Computed values

At the PET-MAD, quasi-harmonic to first order (on a structure that the potential relaxed and DFT didn't) level, CCdN2 in R-3m, No. 166 shows an average linear thermal expansion coefficient at room temperature (machine-learning potential) of 10.3 10⁻⁶/K, a linear thermal expansivity α averaged over 300–1000 K with a machine-learned force field of 11.3 10⁻⁶/K, a linear thermal expansion coefficient along the a axis at room temperature from a machine-learning potential of 10.1 10⁻⁶/K, an αb (300 K, MLIP) of 10.1 10⁻⁶/K and a thermal expansion coefficient along the c axis at room temperature from a machine-learned potential of 10.7 10⁻⁶/K.

According to HSE06, Ba4Bi4S7Te4 in C2/m, No. 12 has a calculated band gap of 0.00 eV.

According to r2SCAN+rVV10, ordered Ta0.5Nb2.5Te2 in P4/mmm, No. 123 has a current spin polarisation (positive for majority spin) of 0.0 %, a r.m.s. velocity on the Fermi surface of 5.63 10⁵ m/s, a lowest plasma frequency ωp along any direction of 1.36 eV, a product of bulk resistivity and electron mean free path of 17.5 10⁻¹⁶ Ω m², a ρλ figure of merit along the optimum axis of 12.3 10⁻¹⁶ Ω m² and a product of bulk resistivity and mean free path along the least favourable axis of 122.9 10⁻¹⁶ Ω m².

At the r2SCAN level, GaIr2Pa in Pmma, No. 51 shows a mass density of 15.23 g/cc, an energy relative to competing phases of 93 meV/atom, a cohesive energy of 6.63 eV/atom and a D(EF) of 0.58 per eV per atom.

According to r2SCAN, AsCa2Te4Tl in P21/m, No. 11 has an average volume per atom of 32.3 Å3/atom.

At the r2SCAN+rVV10 level, V3OBr6 in C2/m (remark: or more) shows a heaviest principal electron mass of 50 m_0 and a maximum eigenvalue of the hole effective-mass tensor of 50 m_0.

According to Pollmann-Büttner model on r2SCAN+rVV10, with the ions' screening, I2Pb in Pnma, No. 62 has an Eb (direct exciton, electronic + ionic screening) of 0.0468 eV and a radius of the direct exciton with lattice screening of 10.2 angstrom.

At the PBEsol level, rock-salt CNb (-2.4% biaxial strain in the (001) plane, other dimensions held) shows a frequency of the lowest Γ-point optical mode (negative values denote imaginary frequencies) of 534.5 cm^-1.

At the PBE level, Na2HgSe2 in I4/mmm shows an average volume per atom of 30.9 Å3/atom.

At the PBEsol level, NbMo in P4/mmm (3 + 3 superlattice) shows a bulk modulus B0 of 229 GPa.

According to PBEsol, ordered Ge0.125Si0.875 in P3m1, No. 156 has a modulus of rigidity (Hill average) of 59.45 GPa, an isotropic Young's modulus in the Voigt–Reuss–Hill (VRH) scheme of 146.4 GPa, an elastic stiffness constant C11 of 180.3 GPa, an elastic stiffness constant C12 of 52.81 GPa and an elastic stiffness constant C13 of 35.97 GPa.

According to r2SCAN+rVV10, CaGeSr in Pnma, No. 62 has an effective mass of electrons of 0.28 m_0.